DFT results

crystal & space group & method & remark & M_tot per f.u. [Bohr magnetons] \\
\hline
monoclinic CdMgSi2P4 & No. 7 & HSEsol & - & 0.00 \\
orthorhombic CoFeB2 & No. 31 & r²SCAN & - & 1.19 \\
K3NaGe4O6 & R3 & r²SCAN & - & 0.00 \\
monoclinic NiCoCu2O4 & No. 15 & PBE+U & - & 0.00 \\
tetragonal Al2RhFe & No. 123 & GGA-PBEsol & - & 0.42 \\
tetragonal U4Tl3O12 & No. 123 & r²SCAN & - & 0.00 \\
monoclinic SnVHf4 & No. 15 & r²SCAN & - & 0.29 \\
orthorhombic Pu2Tl3O7 & No. 65 & r²SCAN+rVV10 & - & 0.00 \\
orthorhombic Hf2CoLaN4 & No. 63 & r²SCAN & - & 2.02 \\
tetragonal AlGa & No. 123 & r²SCAN & - & 0.00 \\
monoclinic Sr5Tl4O7 & No. 11 & r²SCAN & - & 0.00 \\
tetragonal Ni4La5BaB4ON5 & No. 123 & r²SCAN+rVV10 & - & 0.00 \\
cubic VCl2 & No. 227 & r²SCAN+U & - & 0.00 \\
orthorhombic Ba3KGe4 & No. 44 & r²SCAN & - & 0.00 \\
rhombohedral TiKSe2 & No. 160 & rSCAN & another spin order may be lower & 1.00 \\
tetragonal Mn2OSe & No. 115 & HSEsol & - & 0.00 \\
rock-salt PrN & - & r²SCAN & 4f moments left out & 0.00 \\
rhombohedral PuB2C & No. 166 & r²SCAN & - & 1.73 \\
tetragonal In3AuAs2Te2 & No. 111 & r²SCAN & - & 0.00 \\
rhombohedral Mg17Ba2 & No. 166 & r²SCAN & - & 0.00 \\
La2CuZrO6 & P21/m & r²SCAN & - & 0.00 \\
MgCu2-type Mo2Hf & - & HSE & - & 0.00 \\
cubic CuCo & No. 227 & TPSS & another spin order may be lower & 1.62 \\
Fe6TeSe5 & R32 & GGA-PBEsol & - & 0.00 \\